Simulation summary

Formula & Space group & Theory & Refractive index at long wavelengths & Electronic permittivity & Refractive index at 589 nm & Birefringence at long wavelengths & Birefringence at 589 nm & Abbe number \\
\hline
ZnMnO3 & C2/m & r2SCAN+U shifted to the HSE06 gap & 2.41 & 5.79 & 2.55 & 0.079 & 0.114 & 13 \\